Simulation summary

| Crystal | Space group | Case | Functional | Result |
|---|---|---|---|---|
| ZnMoTeO6 | P21212 | Ho substituting for Te, at the chemical potential limit most favorable to the defect | r²SCAN+rVV10 with HSE06 band edges | defect formation energy of the 0 charge state for EF at the valence band edge 2.54 eV; defect formation energy of the -1 charge state for EF at the valence band edge 3.91 eV |
| Yb2O2(SO4) | C2/c | - | DFT (r2SCAN) | μ0M 0.23 T |